Calculations on BaYCuTe2S (Cmcm) with r2SCAN + SOC (remark: The undoped crystal's own electrons and holes change the coefficient by 10 μV/K or more up to 10¹⁹ per cm³ at 900 K, and the second set's often at heavier doping and lower temperature too. Those values hang on the gap, and on giving electrons and holes the same relaxation time. r2SCAN usually makes a gap too narrow. HSE06 gives these bands a gap of 1.06 eV) yield a ratio of a-axis electrical conductivity to relaxation time at 600 K without doping of 0.0073 ×10¹⁸ per Ω m s, a ratio of a-axis electrical conductivity to relaxation time at 900 K without doping of 0.13 ×10¹⁸ per Ω m s, a ratio of b-axis electrical conductivity to relaxation time at 600 K without doping of 0.0037 ×10¹⁸ per Ω m s, a ratio of b-axis electrical conductivity to relaxation time at 900 K without doping of 0.065 ×10¹⁸ per Ω m s, a conductivity-to-relaxation-time ratio (undoped, c direction, 600 K) of 0.0021 ×10¹⁸ per Ω m s and a conductivity-to-relaxation-time ratio (undoped, c direction, 900 K) of 0.036 ×10¹⁸ per Ω m s.
With HSE06 + SOC, we obtain for Cs2Ni3Se4 (Fmmm) an intrinsic conductivity per unit relaxation time (σ/τ) at T = 900 K of 0.00010 ×10¹⁸ per Ω m s.
Calculations on SSi (Cmc2_1) with r2SCAN + SOC (remark: The undoped crystal's own electrons and holes change the coefficient by 10 μV/K or more up to 10¹⁹ per cm³ at 600 K and up to 10¹⁹ at 900 K, and the second set's often at heavier doping and lower temperature too. Those values, of which some even have their sign reversed, hang on the gap, and on giving electrons and holes the same relaxation time. r2SCAN usually makes a gap too narrow. HSE06 gives these bands a gap of 0.83 eV) yield an intrinsic conductivity per unit relaxation time (σ/τ) at T = 300 K of 0.0025 ×10¹⁸ per Ω m s, an intrinsic conductivity per unit relaxation time (σ/τ) at T = 600 K of 0.21 ×10¹⁸ per Ω m s and an intrinsic conductivity per unit relaxation time (σ/τ) at T = 900 K of 1.1 ×10¹⁸ per Ω m s.
Calculations on Ca3H2Sn (Cmcm) with r2SCAN + SOC (remark: The undoped crystal's own electrons and holes change the coefficient by 10 μV/K or more up to 10¹⁹ per cm³ at 600 K and up to 10²⁰ at 900 K, and the second set's often at heavier doping and lower temperature too. Those values, of which some even have their sign reversed, hang on the gap, and on giving electrons and holes the same relaxation time. r2SCAN usually makes a gap too narrow. HSE06 gives these bands a gap of 0.51 eV) yield a conductivity-to-relaxation-time ratio (undoped, c direction, 300 K) of 0.0022 ×10¹⁸ per Ω m s, a conductivity-to-relaxation-time ratio (undoped, c direction, 600 K) of 0.23 ×10¹⁸ per Ω m s and a conductivity-to-relaxation-time ratio (undoped, c direction, 900 K) of 1.5 ×10¹⁸ per Ω m s.
With HSE06 + SOC, we obtain for Ag2MgSnTe4 (I-4) an intrinsic conductivity per unit relaxation time (σ/τ) at T = 600 K of 0.00050 ×10¹⁸ per Ω m s and an intrinsic conductivity per unit relaxation time (σ/τ) at T = 900 K of 0.019 ×10¹⁸ per Ω m s.
Calculations on As4Hf2Ni2Pd2Ti (Pm) with HSE06 + SOC yield a smallest eigenvalue of the σ/τ tensor at zero doping and 300 K of 7.3 ×10¹⁸ per Ω m s, a smallest eigenvalue of the σ/τ tensor at zero doping and 600 K of 8.9 ×10¹⁸ per Ω m s and a smallest eigenvalue of the σ/τ tensor at zero doping and 900 K of 11 ×10¹⁸ per Ω m s.
With r2SCAN + SOC, we obtain for Ga2SiTe (I-42d) (remark: The undoped crystal's own electrons and holes change the coefficient by 10 μV/K or more up to 10¹⁸ per cm³ at 900 K, and the second set's often at heavier doping and lower temperature too. Those values hang on the gap, and on giving electrons and holes the same relaxation time. r2SCAN usually makes a gap too narrow. HSE06 gives these bands a gap of 1.28 eV) an intrinsic conductivity per unit relaxation time (σ/τ) at T = 600 K of 0.00071 ×10¹⁸ per Ω m s and an intrinsic conductivity per unit relaxation time (σ/τ) at T = 900 K of 0.033 ×10¹⁸ per Ω m s.
Calculations on Ge5Te4Se (I4/mmm) with HSE06 + SOC yield an intrinsic conductivity per unit relaxation time (σ/τ) at T = 600 K of 0.99 ×10¹⁸ per Ω m s and an intrinsic conductivity per unit relaxation time (σ/τ) at T = 900 K of 4.8 ×10¹⁸ per Ω m s.